Computed values

With PBEsol+D4, we obtain for CsKH2 in R3m, #160 a cell volume (hexagonal axes) of 296.3 Å³, a number of formula units Z of 3 and a volume per atom of 24.69 Å³. With SevenNet-0 (machine-learned potential), we obtain for chromium(II) selenide in P6_3/mmc, #194 (remark: not the ground state) a cell volume (4 atoms) of 76.89 Å³. Calculations on Sb2SeTe2 in C2/m, #12 with PET-OMAD-S+D3(BJ) (machine-learned potential) yield a cell volume of 559.0 Å³ and a number of atoms in the cell of 20. With DFT (PBE), we obtain for ScGaN2 in R-3m, #166 a cell volume (hexagonal axes) of 254.9 Å³, a number of formula units Z of 6 and a volume per atom of 10.62 Å³. With DFT-LDA, we obtain for K2SnWO6 in Fm-3m a cell volume of 487.4 Å³ and a number of formula units Z of 4. Calculations on Rh2AgZn3 in Cmmm, #65 with BEEF-vdW yield a cell volume of 176.7 Å³ and a number of atoms in the cell of 12. With DFT (PBEsol), we obtain for chromium monosulfide in P6_3/mmc, #194 (remark: not the ground state) a cell volume (Z = 2) of 53.48 Å³. With DFT (r2SCAN), we obtain for FeMnCo2Ni8 in P-31m, #162 a cell volume (Z = 1) of 130.6 Å³.